Calculated properties

monoclinic Fe2NiCl8 (C2/m, #12) by r²SCAN+U+rVV10 => Fe–Cl nearest-neighbor distance 2.15 Å, Ni–Cl nearest-neighbor distance 2.41 Å
CoGa2Al (Cmcm) by r²SCAN => Co–Ga nearest-neighbor distance 2.44 Å, Co–Al nearest-neighbor distance 2.49 Å
monoclinic MnCuAg2O4 (P2/m, #10) by r²SCAN+U => Mn–O nearest-neighbor distance 1.86 Å, Cu–O nearest-neighbor distance 1.98 Å, Ag–O nearest-neighbor distance 2.04 Å
TaPd4Cu3 (I4/mmm) by r²SCAN => Pd–Cu nearest-neighbor distance 2.63 Å, Ta–Pd nearest-neighbor distance 2.67 Å